Calculated properties

CrO₆TaTi [P4₂nm] was studied in r²SCAN+U, where its net moment equals 0.0 μB/atom.

Within r²SCAN, CCs₂F₂O₃Pb₂Po [P-6m2] is found to have a net moment of 0.0 μB/atom.

Gd2Co5B4 [Fmmm] was studied in r²SCAN (remark: the magnetic order is undecided), where its net moment equals 1.2 μB/atom.

Within r²SCAN, BHf₄Ni [P2/m] is found to have a net moment of 0.0 μB/atom.

In₃O₆Sn [Ia-3] was studied in r²SCAN+rVV10, where its net moment equals 0.0 μB/atom.

Within r²SCAN, FeRh3 [P63/mmc] is found to have a net moment of 0.0 μB/atom.

The (11-20) surface of BaMoF6 [R-3m] (7.5 Å film) was studied in GGA-PBEsol, where its net moment equals 0.2 μB/atom.

Pd3VSe4 [P-43m] was studied in r²SCAN+rVV10, where its net moment equals 0.1 μB/atom.